With r2SCAN meta-GGA, we obtain for DyRhSi (Pnma, #62) a clean-limit λ_L (r2SCAN, SOC-corrected where applicable) of 78 nm, a ξ_clean (r²SCAN, incl. spin-orbit coupling correction, if any) of 866 nm, a product λ⟨ω²⟩ of EPC constant and mean square phonon frequency in r2SCAN, with any SOC correction of 175 meV² and a logarithmic average phonon frequency ω_log in r2SCAN, including any spin-orbit correction of 14.7 meV.